First-principles data

Q: What does r²SCAN+rVV10 give for In2Pa2S5 (Cmce)?
A: The volume magnetization μ_0M is 0.11 T and the Fermi-level spin polarization is 100 %.

Q: What does r²SCAN+rVV10 with HSE06 band edges give for Cu(111) on delafossite-structured CuAlO2(01−12)?
A: The E_c − E_F at the interface is 1.65 eV.

Q: What does HSE06 give for K(O2)4 (P1)?
A: The calculated E_g (direct) is 0.80 eV.

Task: estimate the r²SCAN+U result for Bi1 Cr2 Ir1 O8 (Cmmm).
Answer: bandgap calculated with spin–orbit coupling (SOC) 0.00 eV

Task: estimate the r²SCAN+U result for K2Co(H2P2O7)2·2H2O (P-1).
Answer: magnitude of e²qQ/h at the Co site 97.2 MHz and highest zero-field quadrupole resonance frequency of the Co nuclei 20.1 MHz

Task: estimate the HSE06 result for a random solid solution of CuAlTe1.25S0.75 (I-42d).
Answer: bandgap calculated with spin–orbit coupling (SOC) 1.94 eV and calculated bowing parameter b of the energy gap 2.39 eV

Task: estimate the r2SCAN result for La2 Pd1 Sn4 (Amm2).
Answer: width of the hyperbolic frequency range 0.00 eV and average interband ε₂ between 800 and 2500 nm 25

Task: estimate the r²SCAN with HSE06 band edges result for Ge-site Al (Al_Ge) in Cd1 Cu2 Ge1 S1 Se3 (Cm) (in the growth that favours it most).
Answer: formation energy at the VBM for charge state 0 1.15 eV and formation energy at the VBM for charge state -1 1.20 eV